At the r2SCAN+rVV10 level, orthorhombic TlSO2Br (space group Pmmn) shows a shortest S–O distance of 1.46 angstrom, a shortest S–Br distance of 2.93 angstrom and a shortest Tl–O distance of 3.05 angstrom.
According to PET-MAD-S 1.6 (machine-learned potential), orthorhombic indium gallium phosphide (InGa2P3) (space group Cmc21) (-1.2% (100) biaxial strain) has a mean atomic volume of 21.6 A^3/atom.